* Ag₂BaCrS₄ (space group I4̄2m): r2SCAN shifted to the HSE06 gap ordinary refractive index at 589 nm 2.98, refractive index for 589 nm light polarised parallel to the c-axis 2.67
* Hf₂Ir₃Sc (space group P4/mmm): r2SCAN N_3d(EF) of Sc in states/(eV·Sc atom) 0.29, N_5d(EF) of Hf in states/(eV·Hf atom) 0.68, N_5d(EF) of Ir in states/(eV·Ir atom) 0.35
* Y2Co2Ga (space group P4/mbm), neutral Co-on-Ga antisite, 30-atom cell: PBEsol (remark: doubtful: it relaxed to a cell whose proportions differ from the given one's by over 8%) DOS within ~0.4 eV of EF 0.958 states/eV per atom, spin polarization around the Fermi energy -15.37 %, total spin magnetic moment of the cell 6.341 μB, largest local magnetic moment (spin contribution) 1.568 μB
* F (space group Cmce): r2SCAN+rVV10 ρ 2.42 g/cm³, signed distance to the hull of all other phases (positive above) -93 meV atom⁻¹, energy of cohesion 0.94 eV atom⁻¹ [measured: F (solid): cohesive energy = 0.84 eV per atom; F2 (solid): density = 1.9 g/cm³]